DFT results

RhCo₃Pt in R3m was studied in LDA (VWN) (remark: another spin order may be lower), where its magnetic moment equals 5.60 μB/formula unit. Rb2Te2 in I4/mmm was studied in r2SCAN+rVV10, where its magnetic moment equals 0.00 μB/formula unit. Within r2SCAN+rVV10, Hg₄SeS₃ in Pmn2₁ is found to have a magnetic moment of 0.00 μB/formula unit. Within MS-B86bl, FeHg2Al3Ga3 in P-62m (remark: another spin order may be lower) is found to have a magnetic moment of 1.04 μB/formula unit. Within vdW-DF, Mg2MnHf3Ir6 in Immm (remark: another spin order may be lower) is found to have a magnetic moment of 4.89 μB/formula unit. Within DFT-r2SCAN, Mn₈Fe₃NiAs₄ in P4̄3m (remark: doubtful; another spin order may be lower) is found to have a magnetic moment of 14.00 μB/formula unit. Within DFT-r2SCAN, Zr₃Mn₂Al₆ in Pmmn is found to have a magnetic moment of 0.00 μB/formula unit. TiPd₁₅B₈ in Cm was studied in DFT-r2SCAN, where its magnetic moment equals 0.00 μB/formula unit. Within r2SCAN+U+rVV10, Mn₂VCl₆ in P3̄1m is found to have a magnetic moment of 7.00 μB/formula unit. Within DFT-r2SCAN, TlICl₄ in Cccm is found to have a magnetic moment of 0.00 μB/formula unit. NbMoBC in Cmcm was studied in DFT-r2SCAN, where its magnetic moment equals 0.00 μB/formula unit. Within r2SCAN+rVV10, MgBe₂Ta₂N₄ in R3̄m is found to have a magnetic moment of 0.00 μB/formula unit. Within r2SCAN+U, FeCrO₃ in R32 is found to have a magnetic moment of 0.00 μB/formula unit. V2SiO4 in Fddd was studied in r2SCAN+U, where its magnetic moment equals 0.00 μB/formula unit. Within DFT-HSE06, Ti₂TaNbNi₂Al₁₀ in I4/mmm (remark: another spin order may be lower) is found to have a magnetic moment of 5.58 μB/formula unit. AcInO3 in Imma was studied in DFT-r2SCAN, where its magnetic moment equals 0.00 μB/formula unit. GaSiAsSe in P6̄m2 was studied in vdW-DF3-opt2, where its magnetic moment equals 0.00 μB/formula unit. Within DFT-PBEsol, Zr6N5 in C2/m is found to have a magnetic moment of 0.00 μB/formula unit. Within DFT-r2SCAN, ZnTe₆O₁₃ in R3̄ is found to have a magnetic moment of 0.00 μB/formula unit. L12 Ni₃Ga was studied in r2SCAN+rVV10, where its magnetic moment equals 0.94 μB/formula unit. Within r2SCAN+rVV10, GaNbSbO₅ in P2₁/c is found to have a magnetic moment of 0.00 μB/formula unit. LuAlTe3 in Pnnm was studied in HSE06+D3, where its magnetic moment equals 0.00 μB/formula unit. Ba₂Co(SeO₃)₂Cl₂ in Pnnm was studied in r2SCAN+U, where its magnetic moment equals 0.00 μB/formula unit. Within DFT-r2SCAN, BaPbW₂O₈ in P2 is found to have a magnetic moment of 0.00 μB/formula unit. Cu₂HfTe₃ in C2/m was studied in r2SCAN+rVV10, where its magnetic moment equals 0.00 μB/formula unit. NbTe3Br6 in P-1 was studied in r2SCAN+rVV10, where its magnetic moment equals 0.00 μB/formula unit. Within DFT-r2SCAN, Sr₄O₃ in Pm3̄m is found to have a magnetic moment of 0.00 μB/formula unit. Within DFT-r2SCAN, Ca7Co8N8 in P-4m2 is found to have a magnetic moment of 0.00 μB/formula unit. Within r2SCAN+rVV10, PaV3O6 in R3 is found to have a magnetic moment of 2.0 μB/formula unit. MnPS in P2₁/c was studied in DFT-r2SCAN, where its magnetic moment equals 0.00 μB/formula unit. KHgSnF6 in P-1 was studied in DFT-r2SCAN, where its magnetic moment equals 0.00 μB/formula unit. Y4MgAg3 in Pmmm was studied in DFT-r2SCAN, where its magnetic moment equals 0.00 μB/formula unit.